CrFeNi₁₄ in P4/mmm was studied in r2SCAN+rVV10, where its average DOS within approximately ±0.4 eV of the Fermi level equals 1.077 states/eV per atom, its spin polarisation of the electronic states near the Fermi level equals -45.34 % and its largest atomic spin magnetic moment equals 3.203 Bohr magnetons. marcasite-type FeSe₂ in Pnnm (pressurized to 2 GPa) was studied in HSE06 hybrid DFT, where its calculated band gap Eg equals 1.63 eV. When FeSe2 (Pnnm) at ambient pressure is measured, the band gap is 0.9 eV. A native N interstitial in Ca₂ZnN₂ in I4/mmm was studied in r2SCAN with HSE06 band edges, where its PL band width W(300 K) for hole capture by the -1 state equals 0.47 eV. Within DFT (PBEsol), MnFe₂B₄ in Immm is found to have an average volume per atom of 7.5 Å3/atom. Within r2SCAN with HSE06 band edges, P-site Si in MgCuP in Pnma (under the most favorable growth conditions for the defect) is found to have an E_form at the VBM (q = 0) of 1.52 eV and an E_form at the VBM (q = -1) of 1.53 eV. La₄CO₂S in P2/m was studied in r2SCAN meta-GGA, where its absorptive part of the interband relative permittivity at 0.5 eV equals 15, its absorptive part of the interband relative permittivity at 0.75 eV equals 5.5, its absorptive part of the interband relative permittivity at 1 eV equals 4.5, its absorptive part of the interband relative permittivity at 1.25 eV equals 4.2, its absorptive part of the interband relative permittivity at 1.5 eV equals 4.8 and its absorptive part of the interband relative permittivity at 2 eV equals 3.8. NbSi₃C₄ in P3m1 was studied in r2SCAN meta-GGA, where its average DOS within approximately ±0.2 eV of the Fermi level equals 0.297 states/eV per atom. Within r2SCAN + SOC, electrons in PdAu2F6 in P-1 (remark: The undoped crystal's own electrons and holes change the coefficient by 10 μV/K or more up to 10¹⁹ per cm³ at 600 K and up to 10²⁰ at 900 K, and the second set's often at heavier doping and lower temperature too. Those values hang on the gap, and on giving electrons and holes the same relaxation time. r2SCAN usually makes a gap too narrow. HSE06 gives these bands a gap of 1.90 eV) is found to have a thermopower at room temperature for a doping level of 1e+18 cm⁻³ of -669 μV K⁻¹, a thermopower at room temperature for a doping level of 1e+19 cm⁻³ of -471 μV K⁻¹, a thermopower at room temperature for a doping level of 1e+20 cm⁻³ of -275 μV K⁻¹ and a thermopower at room temperature for a doping level of 1e+21 cm⁻³ of -99 μV K⁻¹. Within r2SCAN+rVV10, TlBaCaY(C₂O₄)₄·8H₂O in I-4 is found to have a mass density of 2.75 g cm⁻³ and an E_coh of 4.94 eV/atom. Within r2SCAN+rVV10, Al2S3 in Cmc21 is found to have a calculated band gap Eg of 3.09 eV. As measured, Al2S3 (α, P61) has a band gap of 4.1 eV (300 K). KLuCoO3 in Cmcm was studied in r2SCAN+U, where its average Bader volume of K equals 20.5 Å^3, its average Bader volume of Lu equals 12.1 Å^3, its average Bader volume of Co equals 11.1 Å^3 and its average Bader volume of O equals 16.9 Å^3. Within r2SCAN meta-GGA, Nb₃Pd₂ in I4/mmm (-3% (001) biaxial strain) is found to have a lowest Γ-point phonon frequency excluding acoustic modes (imaginary reported as negative) of 84.99 cm^-1. SrMgAuGa₂ in Imm2 was studied in r2SCAN meta-GGA, where its formation energy per atom equals -0.58 eV/atom. La₂Pd₂O₅ in P4₂/m was studied in r2SCAN meta-GGA, where its formation energy per atom equals -2.40 eV/atom. KFeCl₃ in Pnma (at 300 kelvin) was studied in r2SCAN+U, where its 50% thermal conductivity accumulation frequency equals 43 cm^-1 and its 90% thermal conductivity accumulation frequency equals 121 cm^-1. Within r2SCAN + SOC, CaCuBi in P6₃/mmc (remark: The undoped crystal's own electrons and holes change the coefficient by 10 μV/K or more up to 10²⁰ per cm³ at 300 K, up to 10²⁰ at 600 K and up to 10²⁰ at 900 K, and the second set's often at heavier doping and lower temperature too. Those values, of which some even have their sign reversed, hang on the overlap, and on giving electrons and holes the same relaxation time. r2SCAN can close a real gap) is found to have an undoped electrical conductivity over relaxation time along the a axis at room temperature of 30 ×10¹⁸ per Ω m s, an undoped electrical conductivity over relaxation time along the a axis at 600 K of 33 ×10¹⁸ per Ω m s, an undoped electrical conductivity over relaxation time along the a axis at 900 K of 38 ×10¹⁸ per Ω m s, an undoped electrical conductivity over relaxation time along the c axis at room temperature of 5.6 ×10¹⁸ per Ω m s, an undoped electrical conductivity over relaxation time along the c axis at 600 K of 6.6 ×10¹⁸ per Ω m s and an undoped electrical conductivity over relaxation time along the c axis at 900 K of 8.9 ×10¹⁸ per Ω m s. Ti₂As in I4/mmm was studied in MS2, where its average DOS within approximately ±0.2 eV of the Fermi level equals 0.661 states/eV per atom. BaAg₃ in Pnma was studied in r2SCAN meta-GGA, where its Ag–Ag nearest-neighbor distance equals 2.82 Å and its first-neighbor distance r(Ba–Ag) equals 3.29 Å. HfZrRh₄Zn₂ in P4/mmm was studied in r2SCAN meta-GGA, where its ρλ product along the least favorable axis equals 35.7 ×10⁻¹⁶ Ω m². Holes trapped by the film itself in amorphous O-Zr-Al (18.2 at.% Zr and 18.2 at.% Al, balance O) was studied in HSE06 hybrid DFT (remark: this method failed its lab check; a learned potential made the glass), where its site-to-site spread (1σ) of the (+2/+1) transition level above the valence band maximum equals 0.18 eV, its site-to-site spread (1σ) of the (+1/0) transition level above the valence band maximum equals 0.11 eV and its site-to-site spread (1σ) of the (+2/0) transition level above the valence band maximum equals 0.12 eV. Sc4Sb3P in Cmmm was studied in r2SCAN meta-GGA, where its absorptive part of the interband relative permittivity at 0.5 eV equals 7.5, its absorptive part of the interband relative permittivity at 0.75 eV equals 7.0, its absorptive part of the interband relative permittivity at 1 eV equals 14, its absorptive part of the interband relative permittivity at 1.25 eV equals 17, its absorptive part of the interband relative permittivity at 1.5 eV equals 16 and its absorptive part of the interband relative permittivity at 2 eV equals 12. Within r2SCAN+rVV10 with HSE06 band edges, Ti on Al's site in Al2SiTe in I-42d is found to have a zero-phonon line (ZPL) for electron capture at q = +1 of 0.95 eV, a relaxation energy E_rel (electron capture, initial charge +1) of 0.11 eV, a peak photon energy emitted if electron capture by the +1 charge state is radiative of 0.84 eV and a luminescence band width at room temperature for capture of an electron by the defect with charge +1 of 0.18 eV. Within r2SCAN meta-GGA, NbW2Mo3Co7 in R3m (-2.4% biaxial strain in the (0001) plane) is found to have an average DOS within approximately ±0.4 eV of the Fermi level of 1.088 states/eV per atom, a spin polarisation of the electronic states near the Fermi level of -23.57 %, a largest atomic spin magnetic moment of 1.689 Bohr magnetons, a strain-induced change in total energy of 22.97 meV atom⁻¹ and a mean in-plane stress σ∥ (positive = tensile) of -11.62 GPa. CrO(PO₄) in Cc was studied in r2SCAN+U, where its AFM ordering temperature (TN) equals 8.9 K, its magnetic transition temperature from mean-field theory (MFT) equals 17 K, its Weiss temperature θW equals -13 K, its spin wave (SW) bandwidth WSW equals 10 meV, its highest magnon speed equals 4.6 km s⁻¹ and its smallest spin wave velocity equals 2.0 km s⁻¹.